{"compound": "tetragonal Ga2Ir3V", "space_group": "P4/mmm, no. 123", "method": "r2SCAN meta-GGA", "states at Fermi level with spin-orbit coupling [per eV per atom]": 0.38}
{"compound": "Mg2In5Bi5", "space_group": "C2/m", "method": "r²SCAN+rVV10", "states at Fermi level with spin-orbit coupling [per eV per atom]": 0.31}
{"compound": "monoclinic Pd3Pt6Ti", "space_group": "P21/m, no. 11", "method": "r2SCAN meta-GGA", "states at Fermi level with spin-orbit coupling [per eV per atom]": 1.00}
{"compound": "tetragonal La2Pd3RhSb4", "space_group": "P-4m2, no. 115", "method": "r2SCAN meta-GGA", "states at Fermi level with spin-orbit coupling [per eV per atom]": 0.41}
{"compound": "hexagonal PdSbY", "space_group": "P63mc, no. 186", "method": "r2SCAN meta-GGA", "states at Fermi level with spin-orbit coupling [per eV per atom]": 0.07}
{"compound": "Nb6IrGa", "space_group": "Pm-3", "method": "r2SCAN meta-GGA", "states at Fermi level with spin-orbit coupling [per eV per atom]": 0.82}
{"compound": "orthorhombic P4SbY6", "space_group": "Cmcm, no. 63", "method": "r2SCAN meta-GGA", "states at Fermi level with spin-orbit coupling [per eV per atom]": 0.36}
{"compound": "tetragonal AgHfMo", "space_group": "P4/nmm, no. 129", "method": "r2SCAN meta-GGA", "states at Fermi level with spin-orbit coupling [per eV per atom]": 0.44}
{"compound": "orthorhombic AsAuLi2", "space_group": "Cmcm, no. 63", "method": "r2SCAN meta-GGA", "states at Fermi level with spin-orbit coupling [per eV per atom]": 0.03}
{"compound": "tetragonal Ba5Ge2Sn", "space_group": "I4/mcm, no. 140", "method": "r2SCAN meta-GGA", "states at Fermi level with spin-orbit coupling [per eV per atom]": 0.24}
{"compound": "tetragonal Al4Ir5Ti", "space_group": "P4/mmm, no. 123", "method": "r2SCAN meta-GGA", "states at Fermi level with spin-orbit coupling [per eV per atom]": 0.23, "cohesive energy with spin-orbit coupling [eV/atom]": 6.11}
{"compound": "tetragonal Ag2Au2Sn", "space_group": "P4/mbm, no. 127", "method": "r2SCAN meta-GGA", "states at Fermi level with spin-orbit coupling [per eV per atom]": 0.30}